Cu2PdO4 [C2/m] by r2SCAN+U => largest spin moment within a sphere 0.64 μB
MoFe2ZnN [P4/mmm] by DFT (r2SCAN) => largest spin moment within a sphere 2.34 μB, best other order less best altermagnet -52 meV per magnetic atom
La2ScIn2 [P4/mbm] by DFT (r2SCAN) => largest spin moment within a sphere 0.18 μB, best other order less best altermagnet -16 meV per magnetic atom
Na5Gd4Si4O16F [I-4] by DFT (r2SCAN) => largest spin moment within a sphere 6.87 μB, mean spin splitting in the top 1 eV of filled states 0.015 eV, mean spin splitting in the bottom 1 eV of empty states 0.002 eV, best other order less best altermagnet 0.0 meV per magnetic atom
Y2FeAu [P4/mmm] by DFT (r2SCAN) => largest spin moment within a sphere 2.75 μB
CaNiPdO4 [Imma] by r2SCAN+U => largest spin moment within a sphere 1.69 μB, best other order less best altermagnet -5.3 meV per magnetic atom
Ba2TiAs2 [Ibam] by r2SCAN+rVV10 => largest spin moment within a sphere 0.56 μB
Co2N (dicobalt nitride) [Pbcn] by DFT (r2SCAN) => largest spin moment within a sphere 1.11 μB, mean spin splitting in the top 1 eV of filled states 0.037 eV, mean spin splitting in the bottom 1 eV of empty states 0.057 eV, largest spin polarisation of a current 16 %, best other order less best altermagnet 1.9 meV per magnetic atom
TlMnNpCl6 [P-31c] by r2SCAN+U => largest spin moment within a sphere 4.51 μB
CaMn2Si2 [I4/mmm] by DFT (r2SCAN) => largest spin moment within a sphere 3.47 μB
Gd6FeCl10 [P-1] by r2SCAN+rVV10 => largest spin moment within a sphere 7.09 μB
ZnFeGeO4 [P4122] by r2SCAN+U => largest spin moment within a sphere 3.45 μB, best other order less best altermagnet -2.4 meV per magnetic atom
Co2Si (dicobalt silicide) [Pbcm] by DFT (r2SCAN) => largest spin moment within a sphere 1.33 μB, best other order less best altermagnet -76 meV per magnetic atom
Ni5As [C2/m] by DFT (r2SCAN) => largest spin moment within a sphere 0.53 μB
FrAm2Ta3O10 [P4/mmm] by DFT (r2SCAN) => largest spin moment within a sphere 6.22 μB
VAl [P21/m] by DFT (r2SCAN) => largest spin moment within a sphere 1.74 μB
TaVCo [Amm2] by DFT (r2SCAN) => largest spin moment within a sphere 1.21 μB
Y2FeSn4 [Amm2] by DFT (r2SCAN) => largest spin moment within a sphere 2.33 μB
Sc5Cl8 [C2/m] by r2SCAN+rVV10 => largest spin moment within a sphere 0.32 μB
Cu3V2O8 (copper(II) orthovanadate) [P21/c] by DFT (r2SCAN) => largest spin moment within a sphere 0.65 μB, mean spin splitting in the top 1 eV of filled states 0.023 eV, mean spin splitting in the bottom 1 eV of empty states 0.019 eV, best other order less best altermagnet 0.1 meV per magnetic atom
YbAgF4 [I4/mcm] by DFT (r2SCAN) => largest spin moment within a sphere 0.92 μB
Ti10Sn6Sb [P-31m] by DFT (r2SCAN) => largest spin moment within a sphere 0.44 μB
Li3AmP2 [P-3m1] by DFT (r2SCAN) => largest spin moment within a sphere 6.10 μB
Mo4Cr [I4/m] by DFT (r2SCAN) => largest spin moment within a sphere 1.53 μB